r2SCAN predicts that HfZr2In3 (space group #65) has a colour CIELAB (L*) of 74, a colour CIELAB (a*) of 3, a colour CIELAB (b*) of 1 and a colour CIELAB (C*) of 3.
LDA gives Al2Ga2P2AsSb (space group Pmm2) a volume of 22 Å³/atom.
r2SCAN shifted to the HSE06 gap gives Au3P11 (space group #8) a calculated onset above band gap of 0.66 eV, an onset of direct absorption at 10 per μm of 2.05 eV, a direct absorption at 589 nm of 13 per μm and an efficiency of an ideal solar cell 0.5 μm thick by direct absorption of 16.4 %.
r2SCAN + SOC gives MgMnO2 (space group Fd-3m) a magnetic anisotropy constant of 0.28 MJ/m³ and a magnetic anisotropy energy of 0.071 meV per magnetic atom.